Calculated properties

## Cs2HgF4 (I4/mmm)
HSE06 hybrid DFT results
calculated direct band gap: 5.29 eV

## Cs2Be2PtSe4 (C2/m)
r2SCAN meta-GGA results
atomic volume: 25.8 Å³ per atom

## Sr2CoMnO6 (#139)
r²SCAN+U results
maximum magnetic moment on an individual atom: 2.75 μ_B
μ_0M: 0.71 T
spin polarization ratio at the Fermi energy (absolute value): 36 %
energy gain of the FM state over the most stable alternative spin configuration: 30 meV per magnetic atom

## Sr3SmZr4F25 (#8)
PBE0 results
ρ_calc: 3.11 g/cm3
energy relative to the most stable decomposition products: 14 meV per atom

## SrSn (Cmcm)
anisotropic Eliashberg theory in PBEsol results
superconducting transition temperature from anisotropic Eliashberg theory: 0.0 K

## MgAlPSe (#31)
r²SCAN+rVV10 results
ρ_calc: 2.91 g/cm3
energy relative to the most stable decomposition products: 84 meV per atom
E_coh: 3.97 eV per atom

## CaIrSiO5 (#15)
r2SCAN meta-GGA results
net spin moment: 0.00 μB/atom

## ordered Ta0.5Nb0.5Ag (#123)
rev-vdW-DF2 results
formation energy: 0.28 eV per atom

## SbSeI (#62)
an optimally tuned hybrid (PBE-based) results
tuned SR EXX fraction: 32.8 %
⟨r²⟩ − ⟨r⟩² of the Wannier function used for tuning: 2.94 Å²

## BaV2P2 (#139)
DFT (PBEsol) results
net spin moment: 0.00 μB/atom

## scheelite-type YVO4 (I41/a), (001) surface, 11.1 Å film
DFT (PBE) results
conduction band minimum below the vacuum level: 4.60 eV

## LiUTe2 (#164)
r²SCAN+rVV10 results
ρ_calc: 7.20 g/cm3
energy relative to the most stable decomposition products: 22 meV per atom
E_coh: 4.27 eV per atom
total density of states (TDOS) at E_F: 0.14 per eV per atom